Task: estimate the MGGAC result for a neutral Ag-site vacancy (V_Ag) (next to 5 Ag, 1 Ru and 8 Sc) in Sc4RuAg3 in P4/mmm, #123 (32-atom simulation cell).
Answer: density of states N(E) averaged over approximately EF ± 0.4 eV 0.764 states/eV per atom

Q: What does PBE0 give for a Ba–Al defect pair (Ba_Hf–Al_Hf) in monoclinic hafnium(IV) oxide in P21/c, #14?
A: The metastable (2-/3-) defect level above the top of the valence band is 2.68 eV.

Q: What does r2SCAN+U give for Li2CrCl4 in C2/m?
A: The TN is 7.2 K, the T_MFA is 34 K, the θCW is -30 K, the magnon bandwidth is 5.1 meV, the maximum spin wave speed c_max is 2.6 km s⁻¹ and the velocity of the slowest spin waves is 0.21 km s⁻¹.

Task: estimate the r2SCAN+U result for Sr2TiTaO6 in P4/mmm, #123.
Answer: magnetic moment per atom 0.00 μB per atom

Task: estimate the GW (G0W0 from r2SCAN) result for In3GaSe4 in R3m, #160 (biaxial ε∥ = +1.5%, (0001) plane).
Answer: calculated energy band gap 0.94 eV

Q: What does r2SCAN+rVV10 give for Sr2TbPaS6 in P21/c, #14 (remark: 4f levels left out)?
A: The calculated energy band gap is 2.28 eV.

Q: What does DFT-LDA give for CaSc2Pd3 in P4/mmm?
A: The average volume per atom is 18.0 Å³/atom.

Task: estimate the r2SCAN+rVV10 result for Ba5Bi3F in I4/mcm, #140.
Answer: average volume per atom 39.2 Å³/atom

Q: What does r2SCAN and r2SCAN+rVV10 give for Cd3Zn2TeSe4 in Imm2, #44 (remark: signs depend on the cell's orientation)?
A: The linear electrooptic coefficient r42 (ionic term) is 0.37 pm/V, the linear electrooptic coefficient r23 (ionic term) is 0.45 pm/V, the linear electrooptic coefficient r51 (ionic term) is -0.55 pm/V, the linear electrooptic coefficient r13 (ionic term) is -0.35 pm/V and the linear electrooptic coefficient r33 (ionic term) is 0.18 pm/V.

Q: What does r2SCAN meta-GGA give for SrPd4O8 in R-3m, #166?
A: The electron effective mass is 5.40 m_e.

Task: estimate the r2SCAN+rVV10 result for SnGeOF2 in C2/m, #12.
Answer: C11 41.0 GPa, C12 5.3 GPa, C13 25.6 GPa, C22 29.4 GPa, C23 9.7 GPa and C33 59.2 GPa

Q: What does HSE06+SOC give for holes in alpha-Ga4GeO8 (remark: The holes are so heavy that they may hop rather than move in bands, which the calculation assumes)?
A: The Seebeck coefficient at 600 K and a carrier concentration of 1e+18 cm⁻³ is 774 uV/K, the Seebeck coefficient at 600 K and a carrier concentration of 1e+19 cm⁻³ is 576 uV/K, the Seebeck coefficient at 600 K and a carrier concentration of 1e+20 cm⁻³ is 378 uV/K and the Seebeck coefficient at 600 K and a carrier concentration of 1e+21 cm⁻³ is 181 uV/K.